Calculated properties

We ran GGA-PBEsol on cubic LiCu2Ge [#225] and found that its unit-cell volume is 196.3 Å³ and its number of atoms in the cell is 16.
We ran r2SCAN meta-GGA on tetragonal Ca5Pd4In [#123] and found that its unit-cell volume is 227.8 Å³ and its number of formula units Z is 1.